Simulation summary

According to r²SCAN, Y2Te2S (space group #166) has a unit-cell volume (hexagonal axes, 15 atoms) of 474.3 Å³.
At the r²SCAN level, Ba3Al2MoO9 (space group #164) shows a unit cell volume (15 atoms) of 185.4 Å³.